Computed values

r2SCAN gives B3Cu2Ir3Ru in Amm2 a ρλ along the worst axis of 45.3 ×10⁻¹⁶ Ω m² and a spin polarization of the current of 5 %.
r2SCAN+rVV10 gives Pnma Ca3AsN(110) on P63mc ZnO(0001)A a work of interfacial separation of 2.16 J m-2, a shortest interatomic distance across the interface of 1.99 angstrom and an interface dipole potential of -1.63 eV.
Stillinger-Weber (force field) predicts that the (11-20) surface of Cd3Zn2S2Se3 in R3m (8.2 Å film) has a surface energy of 0.86 J m-2.
r2SCAN predicts that Ta3AsP6O24 in R3 has an E above hull of 0.0 meV/atom, a cohesive energy per atom of 5.91 eV atom⁻¹, a mass per unit volume of 4.08 g/cc and a formation enthalpy with spin-orbit coupling of -2.516 eV atom⁻¹.
HSE06 gives weberite-type Ag2CrF7Ni a calculated minimum direct band gap of 3.52 eV.
r2SCAN gives a (001)-oriented surface of AlGa7O12 in P-1 (outermost layer O, subsurface 2 Ga, O and 2 O) an energy of filled surface states above the top of the valence band of 0.36 eV and a direction-averaged surface stress (tensile positive) of 0.1 N/m.
SevenNet-0 (machine-learned potential) gives Ba2UZnO6 in Fm-3m (+4.5% biaxial strain in the (001) plane) an E(ε) − E(0) of 20.65 meV/atom and an average in-plane stress (σxx + σyy)/2 (tensile > 0) of 4.514 GPa.
r2SCAN predicts that AgCuIn in P-6m2 (at 6 GPa) has an average DOS within approximately ±0.4 eV of the Fermi level of 0.205 states/eV per atom.